Simulation summary

## C2NS5Cl [P1]
r2SCAN+D4 results
ρ_calc: 2.20 g/cm³
energy relative to competing phases: 260 meV/atom

## KScIr4P4 [P4/mmm]
r2SCAN results
ρ_calc: 9.26 g/cm³
cohesive energy Ec: 5.45 eV per atom
total DOS at the Fermi energy: 0.26 per eV per atom

## K2NaInBi2 [Ibam]
r2SCAN+rVV10 results
ρ_calc: 4.94 g/cm³
energy relative to competing phases: -50 meV/atom
cohesive energy Ec: 2.30 eV per atom

## Sr2OsVO6 [C2/m]
r2SCAN+U results
ρ_calc: 7.09 g/cm³
energy relative to competing phases: 61 meV/atom

## lutetium oxide chloride [R-3m]
r2SCAN results
ρ_calc: 6.65 g/cm³
energy relative to competing phases: -94 meV/atom
cohesive energy Ec: 6.21 eV per atom

## cubic CsFeO2
r2SCAN+rVV10 results
ρ_calc: 4.86 g/cm³
cohesive energy Ec: 4.66 eV per atom

## CaZnSi2 [Cmcm]
LDA results
ρ_calc: 3.77 g/cm³
total DOS at the Fermi energy: 0.26 per eV per atom

## K2AgV2F14 [P21]
r2SCAN+U+rVV10 results
ρ_calc: 3.39 g/cm³